{"compound": "Be2LaH7", "space_group": "Cm, no. 8", "method": "DFT-PBEsol", "cell volume V (Z = 2) [Å³]": 166.8}
{"compound": "PtPdTiTe3Se3", "space_group": "R3, no. 146", "method": "r2SCAN+rVV10", "cell volume V (hexagonal axes, 27 atoms) [Å³]": 667.3}
{"compound": "In3Lu5", "space_group": "P6_3/mcm, no. 193", "method": "PET-OMATPES (a learned potential that was trained on r2SCAN), at its own relaxed structure and not DFT's", "cell volume V (Z = 2) [Å³]": 429.9}
{"compound": "PuPdOTe2", "space_group": "P4/nmm, no. 129", "method": "DFT (r2SCAN)", "cell volume V (10 atoms) [Å³]": 222.0, "volume per atom [Å³]": 22.20}
{"compound": "NbMoTe4", "space_group": "P-6m2, no. 187", "method": "rev-vdW-DF2", "cell volume V [Å³]": 155.2, "number of atoms in the cell": 6}
{"compound": "Au2PtAg", "space_group": "P-6m2, no. 187", "method": "DFT-PBE", "cell volume V (4 atoms) [Å³]": 68.83, "volume per atom [Å³]": 17.21}
{"compound": "Ga2YLaO6", "space_group": "P4/mmm, no. 123", "method": "PET-OMat-S (machine-learned potential)", "cell volume V [Å³]": 116.5, "number of formula units Z": 1}
{"compound": "TiCu3CsSe4", "space_group": "P2_1/m, no. 11", "method": "HSEsol", "cell volume V [Å³]": 436.3, "number of formula units Z": 2}
{"compound": "MgGeO2", "space_group": "P4/nmm", "method": "rVV10", "cell volume V [Å³]": 125.4, "number of formula units Z": 2}
{"compound": "Ru5W", "space_group": "P-62m, no. 189", "method": "OFR2", "cell volume V [Å³]": 82.65, "number of atoms in the cell": 6}
{"compound": "ThB3H12", "space_group": "Fm-3c, no. 226", "method": "DFT (r2SCAN)", "cell volume V [Å³]": 1512, "number of formula units Z": 8}
{"compound": "AuAg2Pd6Lu3", "space_group": "C2/m, no. 12", "method": "DFT-PBEsol", "cell volume V [Å³]": 402.7, "number of atoms in the cell": 24}
{"compound": "ScIn3S6", "space_group": "I41/amd", "method": "hybrid DFT (HSE06)", "cell volume V (Z = 8) [Å³]": 1894}
{"compound": "half-Heusler HfNiSn", "space_group": "F-43m", "method": "rVV10", "cell volume V [Å³]": 233.3, "number of formula units Z": 4, "volume per atom [Å³]": 19.44}
{"compound": "C12H4I4O2S4", "space_group": "P-1", "method": "r2SCAN+D3(BJ)-ATM", "cell volume V (Z = 1) [Å³]": 443.3}
{"compound": "Ni8Ag2Cu2Sn3Sb", "space_group": "I4/mmm", "method": "PET-OMat-S (machine-learned potential)", "cell volume V (32 atoms) [Å³]": 448.8, "volume per atom [Å³]": 14.02}
{"compound": "Pb2LaNaO6", "space_group": "I-42m, no. 121", "method": "DFT-PBE", "cell volume V [Å³]": 299.3, "number of formula units Z": 2}
{"compound": "SiI2F2", "space_group": "Fmm2", "method": "SCAN", "cell volume V (20 atoms) [Å³]": 638.0}
{"compound": "KLuO2", "space_group": "P63/mmc", "method": "hybrid DFT (HSE06)", "cell volume V [Å³]": 123.9, "number of atoms in the cell": 8}
{"compound": "NaCs3Te", "space_group": "Pm-3m, no. 221", "method": "DFT-PBE", "cell volume V [Å³]": 412.0, "number of atoms in the cell": 5}
{"compound": "BaSe", "space_group": "P6_3/mmc, no. 194", "method": "DFT (LDA)", "cell volume V [Å³]": 135.5, "number of formula units Z": 2}
{"compound": "TlCsHBr", "space_group": "P4mm, no. 99", "method": "DFT (LDA)", "cell volume V [Å³]": 131.0, "number of atoms in the cell": 4, "volume per atom [Å³]": 32.75}
{"compound": "Lu2Sc4Al2N", "space_group": "I4/mmm", "method": "PET-OMAD-S (machine-learned potential)", "cell volume V (18 atoms) [Å³]": 356.6}
{"compound": "Mg2CdTe3", "space_group": "Cc", "method": "r2SCAN+rVV10", "cell volume V [Å³]": 811.0, "number of formula units Z": 4}